At the r2SCAN with spin–orbit coupling level, AgCrS₂ (P6₃/mmc) shows a magnetic anisotropy energy density of -0.34 MJ/m³ and a magnetocrystalline energy of -0.17 meV per magnetic atom. According to r2SCAN with spin–orbit coupling, VCoP (Pnma) has a magnetic anisotropy energy density of 0.059 MJ/m³ and a magnetocrystalline energy of 0.012 meV per magnetic atom. At the r2SCAN with spin–orbit coupling level, Zr₆MnAg (I4/mmm) shows a magnetic anisotropy energy density of 0.074 MJ/m³ and a magnetocrystalline energy of 0.079 meV per magnetic atom. According to r2SCAN with spin–orbit coupling, Y2MnRh3 (R-3m) has a magnetic anisotropy energy density of 0.20 MJ/m³ and a magnetocrystalline energy of 0.14 meV per magnetic atom. At the r2SCAN with spin–orbit coupling level, BiFe(BO₃)₂ (R3̄) shows a magnetic anisotropy energy density of 0.030 MJ/m³ and a magnetocrystalline energy of 0.021 meV per magnetic atom. According to r2SCAN with spin–orbit coupling, CrNiSb2 (P-3m1) has a magnetic anisotropy energy density of -0.61 MJ/m³ and a magnetocrystalline energy of -0.30 meV per magnetic atom. At the r2SCAN with spin–orbit coupling level, BaMnC (P4/nmm) shows a magnetic anisotropy energy density of 2.18 MJ/m³ and a magnetocrystalline energy of 0.83 meV per magnetic atom. According to r2SCAN with spin–orbit coupling, Hf2FeP (P21/m) has a magnetic anisotropy energy density of 2.06 MJ/m³ and a magnetocrystalline energy of 0.85 meV per magnetic atom. At the r2SCAN with spin–orbit coupling level, VCr₂Pt₈ (Immm) shows a magnetic anisotropy energy density of 3.62 MJ/m³ and a magnetocrystalline energy of 1.9 meV per magnetic atom. According to r2SCAN with spin–orbit coupling, VOF (P21/c) has a magnetic anisotropy energy density of 0.046 MJ/m³ and a magnetocrystalline energy of 0.0087 meV per magnetic atom.